compound & symmetry & method & result \\
\hline
Y2HfTi3Ir4 & C222 & HSE06 & unit cell volume 394.6 Å³; number of formula units Z 2 \\
Y2Zn2TaN5 & Cmc21 & r2SCAN & unit cell volume (Z = 4) 565.2 Å³; volume per atom 14.13 Å³ \\
Cs2AgAs & Cmcm & r2SCAN & unit cell volume (16 atoms) 593.4 Å³ \\
CoCu & R-3m & PBEsol & unit cell volume (hexagonal axes) 65.23 Å³; number of formula units Z 3 \\
Ta4WRu & Cmmm & r2SCAN & unit cell volume (12 atoms) 201.6 Å³ \\
AuRhCu2 & P4/mmm & OFR2 & unit cell volume (4 atoms) 53.48 Å³ \\
Ca2CdSb2 & Pnma & HSE06+D3 & unit cell volume 551.8 Å³; number of formula units Z 4 \\
B2 TiPt & Pm-3m & r2SCAN+rVV10 & unit cell volume 31.44 Å³; number of formula units Z 1 \\
W3Pt2Si4 & C2/m & r2SCAN & unit cell volume (18 atoms) 259.8 Å³ \\
Hf2ZrTaO8 & Pmm2 & PBE & unit cell volume 134.1 Å³; number of atoms in the cell 12; volume per atom 11.17 Å³ \\
AlFeO3 & R-3c & rigid-ion Morse (force field) & unit cell volume (hexagonal axes) 281.9 Å³; number of atoms in the cell 30 \\
NbSbO5 & P4/nmm & PET-MAD-S 1.6 (machine-learned potential) & unit cell volume (14 atoms) 198.1 Å³; volume per atom 14.15 Å³ \\
CaMg2Bi2 & P-3m1 & r2SCAN+rVV10 & unit cell volume 148.2 Å³; number of formula units Z 1 \\
PtAg & P-6m2 & vdW-DF3-opt1 & unit cell volume (2 atoms) 31.81 Å³ \\
W3Mo & R-3m & EAM (force field) & unit cell volume (hexagonal axes) 190.5 Å³; number of formula units Z 3 \\
Fe5Co4Ni & P4/mmm & PBEsol & unit cell volume 109.8 Å³; number of formula units Z 1 \\
TiMn2 & P63/mmc & HSEsol & unit cell volume 190.7 Å³; number of formula units Z 4 \\
rhombohedral BN & - & LDA & unit cell volume (hexagonal axes) 50.97 Å³; number of atoms in the cell 6 \\
ZnAl2Se4 & Fd-3m & PET-OMat-S (machine-learned potential) & unit cell volume 1223 Å³; number of atoms in the cell 56 \\
wurtzite CdTe & P63mc & RPBE+D3 & unit cell volume 143.0 Å³; number of atoms in the cell 4 \\
Sr5N2SeS & Cm & LDA & unit cell volume (18 atoms) 437.3 Å³ \\
CeZr6Sn16TcO48 & C2/m & r2SCAN & unit cell volume (144 atoms) 1767 Å³ \\
half-Heusler TiNiSn & - & PBE & unit cell volume (12 atoms) 211.5 Å³; volume per atom 17.62 Å³ \\
Ba7Ca2 & P-62m & r2SCAN & unit cell volume (Z = 1) 553.2 Å³ \\